Cs8K4La4H3F21 [P-1] by r2SCAN+U, at the ground state's structure -> estimated depth of Ce³⁺'s 5d level below the conduction band 1.04 eV